DFT results

LuNbSi (space group P4/nmm) | DFT (PBEsol) | unit cell volume: 114.9 Å³ | number of formula units Z: 2